Calculated properties

| Compound | Symmetry | Method | Remark | Result |
|---|---|---|---|---|
| monoclinic Li₂Co₂(SO₄)₃ | C2, monoclinic | r²SCAN+U | - | unit cell volume 498.2 Å³; number of atoms in the cell 38 |
| triclinic HfNb₃In₂ | P1, triclinic | PBEsol | doubtful: it relaxed to a cell whose proportions differ from the given one's by over 8% | unit cell volume (12 atoms) 229.9 Å³ |
| monoclinic Mg₃Si₄O₁₀(O₂) | Cc, monoclinic | r²SCAN+rVV10 | - | unit cell volume 913.5 Å³; number of formula units Z 4; volume per atom 12.02 Å³ |
| Ru3Co2RhAl6 | Cmmm | BLYP | - | unit cell volume 325.7 Å³; number of atoms in the cell 24 |